Simulation summary

- B3 MgSe, (111) plane strained biaxially by +2.4%, remaining dimensions unchanged: r²SCAN frequency of the lowest Γ-point optical mode (negative values denote imaginary frequencies) 251.4 1/cm, ⟨ε∞⟩ 4.238, directionally averaged long-wavelength refractive index 2.059, birefringence n∥ − n⊥ relative to the optic axis -0.007; vs experimental value: unstrained MgSe (phase not stated): refractive index = 2.48 (at 589 nm); unstrained MgSe (rock-salt, Fm-3m): electronic permittivity = 5.95
- AgPt2V (P4/mmm): PBEsol bulk modulus 213 GPa